Calculated properties

Task: estimate the r²SCAN result for the (0001) face of BaSn2Bi2 (R-3m).
Answer: work function 3.9 eV

Q: What does r²SCAN give for NiCu4 (R-3m)?
A: The interband ε2 (3 eV) is 8.4 and the interband ε2 (5 eV) is 5.8.

Task: estimate the r²SCAN+U+rVV10 result for Cs2TlMnCl6 (Fm-3m).
Answer: states at Fermi level with spin-orbit coupling 0.16 per eV per atom

Q: What does r²SCAN give for CsNaCdSe2 (I-4m2)?
A: The energy of formation is -1.2 eV/atom.

Q: What does r²SCAN give for Ba2Zn3Si4 (C2/m)?
A: The shear modulus is 40.7 GPa, the Young's modulus is 100 GPa, the Poisson ratio is 0.23, the density is 5.00 g/cm³ and the hydrostatic bulk modulus is 61.2 GPa.

Task: estimate the r²SCAN result for Na3SnSi3O9F (C2/m).
Answer: isochoric specific heat at 298 K 0.680 J/(g K)

Q: What does r²SCAN give for Y5NiRh4 (P4/mmm)?
A: The mean Bader charge (Y) is 1.59 e, the mean Bader charge (Ni) is -1.43 e and the mean Bader charge (Rh) is -1.63 e.

Task: estimate the r²SCAN+rVV10 result for Fr2KAmCl6 (Fm-3m).
Answer: energy above hull 12 meV/atom, density 4.40 g/cm³ and formation energy with spin-orbit coupling -2.377 eV/atom

Task: estimate the r²SCAN+rVV10 result for fcc Pd (111)/cubic ZrO2 (111).
Answer: shortest distance across 2.12 Å and interface dipole 0.261 eV

Task: estimate the HSE result for a vacant Ba site (Va(Ba)) in BaSnS3 (Pnma).
Answer: transition level above valence band (+2/0) 0.72 eV, transition level below conduction band (+2/0) 0.97 eV, transition level above valence band (0/-2) 1.10 eV and transition level below conduction band (0/-2) 0.59 eV

Q: What does HSE give for an interstitial H atom (H(i)) in stannite Cu2ZnSiTe4 (I-42m)?
A: The transition level above valence band (+1/-1) is 0.35 eV and the transition level below conduction band (+1/-1) is 0.79 eV.

Task: estimate the r²SCAN result for V5WRu6 (P2/m).
Answer: plasma frequency 3.10 eV, rms Fermi velocity 2.69 ×10⁵ m/s, resistivity times mean free path 16.0 ×10⁻¹⁶ Ω m², lowest plasma frequency 2.66 eV, highest plasma frequency 3.46 eV and resistivity times mean free path along best axis 12.3 ×10⁻¹⁶ Ω m²